Pd₉Pt₂Ag (P4/mmm, no. 123); DFT (r2SCAN); Pd 4d contribution to N(E_F) in states per eV per Pd atom 1.34; Pt 5d contribution to N(E_F) in states per eV per Pt atom 1.59; Ag 4d contribution to N(E_F) in states per eV per Ag atom 0.16
Sr₈AgZn₂ (C2/m, no. 12); DFT (r2SCAN); Sr 4d contribution to N(E_F) in states per eV per Sr atom 0.61; Ag 4d contribution to N(E_F) in states per eV per Ag atom 0.019; Zn 3d contribution to N(E_F) in states per eV per Zn atom 0.003